Simulation summary

## MnFeCo4Ga2 (R-3m)
r2SCAN results
minimum Fe–Co interatomic distance: 2.43 Å
minimum Co–Ga interatomic distance: 2.44 Å
minimum Mn–Co interatomic distance: 2.47 Å

## Ir3Zn22 (No. 12)
r2SCAN results
d_NN(Zn–Zn): 2.49 Å
minimum Ir–Zn interatomic distance: 2.52 Å

## CH3NdO7S (P41)
r2SCAN+rVV10 results
minimum H–O interatomic distance: 0.97 Å
minimum H–C interatomic distance: 1.10 Å
minimum C–O interatomic distance: 1.26 Å
minimum S–O interatomic distance: 1.46 Å
minimum Nd–O interatomic distance: 2.36 Å

## InIrRhSc (No. 216)
r2SCAN results
minimum Rh–In interatomic distance: 2.77 Å
minimum Sc–Ir interatomic distance: 2.77 Å
minimum Sc–Rh interatomic distance: 2.77 Å

## F2SbV (No. 12)
r2SCAN+U+rVV10 results
minimum V–F interatomic distance: 2.07 Å
d_NN(Sb–Sb): 3.15 Å

## CsF6PbRb (No. 149)
r2SCAN results
minimum Pb–F interatomic distance: 2.08 Å
minimum Rb–F interatomic distance: 2.78 Å
minimum Cs–F interatomic distance: 3.03 Å

## FrTl3Br8 (P-3m1)
r2SCAN+rVV10 results
minimum Tl–Br interatomic distance: 2.57 Å
minimum Fr–Br interatomic distance: 3.72 Å

## ScAlO3 (R-3)
r2SCAN results
minimum Al–O interatomic distance: 1.89 Å
minimum Sc–O interatomic distance: 2.03 Å

## C12H22Cl2CoN2O12 (No. 2)
r2SCAN+U+rVV10 results
minimum Co–O interatomic distance: 2.08 Å

## NpO3Sr (No. 74)
r2SCAN results
minimum Np–O interatomic distance: 2.23 Å
minimum Sr–O interatomic distance: 2.49 Å

## BaGePd2 (No. 166)
r2SCAN results
minimum Pd–Ge interatomic distance: 2.59 Å
minimum Ba–Pd interatomic distance: 3.30 Å

## Li2BeCl4 (I-42m)
r2SCAN results
minimum Be–Cl interatomic distance: 2.03 Å
minimum Li–Cl interatomic distance: 2.38 Å

## Cu3Ni (No. 65)
r2SCAN results
d_NN(Cu–Cu): 2.50 Å
minimum Ni–Cu interatomic distance: 2.50 Å

## Au2CaGaSn (No. 129)
r2SCAN results
minimum Au–Ga interatomic distance: 2.47 Å
minimum Au–Sn interatomic distance: 2.84 Å
minimum Ca–Au interatomic distance: 3.39 Å

## HfZrMnFe (F-43m)
r2SCAN results
minimum Hf–Mn interatomic distance: 2.83 Å
minimum Zr–Fe interatomic distance: 2.83 Å
minimum Zr–Mn interatomic distance: 2.83 Å

## Co4FeHf5 (No. 123)
r2SCAN results
minimum Hf–Fe interatomic distance: 2.72 Å
minimum Hf–Co interatomic distance: 2.73 Å

## CaCuF4 (No. 140)
r2SCAN results
minimum Cu–F interatomic distance: 1.89 Å
minimum Ca–F interatomic distance: 2.35 Å

## Tl2MnGeF6 (Fm-3m)
r2SCAN+U results
minimum Mn–F interatomic distance: 2.11 Å
minimum Ge–F interatomic distance: 2.22 Å
minimum Tl–F interatomic distance: 3.07 Å

## Ba2GeBiAs (P21/m)
r2SCAN+rVV10 results
minimum Ge–As interatomic distance: 2.39 Å
minimum Ge–Bi interatomic distance: 2.88 Å
minimum Ba–As interatomic distance: 3.13 Å

## Au3In2Sn (No. 71)
r2SCAN results
minimum Au–In interatomic distance: 2.84 Å
minimum Au–Sn interatomic distance: 2.84 Å

## C24H24CuN6O8S2 (No. 2)
r2SCAN+rVV10 results
minimum N–Cu interatomic distance: 2.04 Å

## NbRhGa (P63/mmc)
r2SCAN results
minimum Rh–Ga interatomic distance: 2.57 Å
d_NN(Nb–Nb): 2.63 Å

## PdRh4Sc5 (No. 123)
r2SCAN results
minimum Sc–Rh interatomic distance: 2.77 Å
minimum Sc–Pd interatomic distance: 2.83 Å

## CrGaIrO6 (No. 102)
r2SCAN+U results
minimum Ir–O interatomic distance: 1.91 Å
minimum Cr–O interatomic distance: 1.92 Å
minimum Ga–O interatomic distance: 1.95 Å